DFT results

| crystal | symmetry | method | density of C p states at the Fermi level [per eV per atom of any kind] |
|---|---|---|---|
| Y$_2$C$_2$Te | C2/m | r2SCAN | 0.104 |